Calculated properties

Compound & Symmetry & Functional & Result \\
\hline
rhombohedral TaBe4C3 & R-3m, no. 166 & r2SCAN meta-GGA & unit cell volume (hexagonal axes, 48 atoms) 376.8 Å³ \\
monoclinic W3MoN6 & P21, no. 4 & r2SCAN meta-GGA & unit cell volume 210.0 Å³; number of formula units Z 2 \\
tetragonal GeC & P42/mnm, no. 136 & DFT (PBEsol) & unit cell volume (8 atoms) 99.92 Å³ \\
cubic AlNbO4 & F-43m, no. 216 & PET-OMat-S (machine-learned potential) & unit cell volume 585.1 Å³; number of atoms in the cell 24; volume per atom 24.38 Å³ \\